Calculated properties

r²SCAN run on Sr2CaUO6 (space group P21/c) finished: lattice thermal conductivity along the most conductive direction at room temperature (BTE, r2SCAN) = 3.23 W/(m K)
r²SCAN+rVV10 run on ordered RbNaSnSbBr0.5Cl0.5 (space group R3m) finished: lattice thermal conductivity along the most conductive direction at room temperature (BTE, r2SCAN) = 0.97 W/(m K)
r²SCAN run on Zn3V2O8 (space group Cmce), temperature: 300 finished: lattice thermal conductivity along the most conductive direction at room temperature (BTE, r2SCAN) = 4.01 W/(m K), mean κ_lat at room temperature with no phonon–isotope scattering (r2SCAN phonon BTE) = 3.42 W/(m K), four-phonon contribution to the total scattering rate of heat-carrying phonons at room temperature (BTE, r2SCAN) = 8.5 %, phonon mean free path at 50% cumulative lattice thermal conductivity at room temperature (BTE, r2SCAN) = 30.4 nm, κph,a (300 K, r2SCAN BTE) = 3.06 W/(m K), r2SCAN lattice thermal conductivity κL in the b direction at room temperature from the phonon Boltzmann equation = 3.14 W/(m K)
r²SCAN+rVV10 run on HfSe2 (space group P-3m1) finished: lattice thermal conductivity along the most conductive direction at room temperature (BTE, r2SCAN) = 11.35 W/(m K)